Calculated properties

crystal	space group	system	theory	remark	result
CaIr4Bi12	Im-3	-	r²SCAN+rVV10	-	bulk modulus 87 GPa
ordered HfSe₁.₅S₀.₅	#164	free holes	HSE06 + SOC	-	Seebeck coefficient at 300 K (doping 1e+18 per cm³) 448 μV/K; Seebeck coefficient at 300 K (doping 1e+19 per cm³) 263 μV/K; Seebeck coefficient at 300 K (doping 1e+20 per cm³) 123 μV/K; Seebeck coefficient at 300 K (doping 1e+21 per cm³) 31 μV/K
La5B2N6	C2/m	-	r2SCAN meta-GGA	-	wavelength (dip in reflectance) 640 nm; reflectance (dip in reflectance) 21 %
Ir₄Nb₅Ru	#123	-	r2SCAN meta-GGA	-	resistivity times mean free path along worst axis 10.4 ×10⁻¹⁶ Ω m²
eta2-AlCu	-	W in dilute solid solution	r2SCAN meta-GGA	it replaces Cu; with a chemical potential of -0.32 eV for the replaced atom	heat of solution from its element 1.40 eV
AgGeInTe₄	#82	v_Te, in the growth limit that most favours this defect	r²SCAN+rVV10 with HSE06 band edges	-	formation energy with Fermi level in mid gap 1.57 eV
Ba₃S₆UZr	#167	-	r²SCAN+rVV10	-	effective density of valence states at 300 K 1.9e+20 per cm³; distance to the next valence band of its spin 0.00 eV; distance to the valence top of the other spin 0.00 eV
AgRbSe₄	#19	F_Se, site at 0.19 0.86 0.1, multiplicity 4, Wyckoff letter a	r²SCAN+rVV10 with HSE06 band edges	further charges may be stable	zero phonon line (electron capture at charge 0) 1.05 eV; relaxation energy (electron capture at charge 0) 0.37 eV; mean phonon energy (electron capture at charge 0) 9 meV; classical barrier to nonradiative capture (electron capture at charge 0) 0.31 eV; emission peak if radiative (electron capture at charge 0) 0.68 eV; emission width at 300 K (electron capture at charge 0) 0.33 eV
Zn2SiO4-III	Pnma	+1.5% shear strain between [001] and [010]	DFT (PBEsol)	without LO-TO splitting	top optical phonon 998 cm⁻¹
KNa2IrBr6	R3	-	HSE06 hybrid DFT	-	calculated band gap 3.36 eV
CoPdSb₂ (011̄2) surface	#164	-	r²SCAN+rVV10	-	surface energy 1.22 J/m²
Au₂InZr₃	#123	v_Zr× (next to 8 Au and 4 Zr), cell size N_atoms = 24	r2SCAN meta-GGA	-	density of states within about 0.4 eV of the Fermi level 0.844 states/eV per atom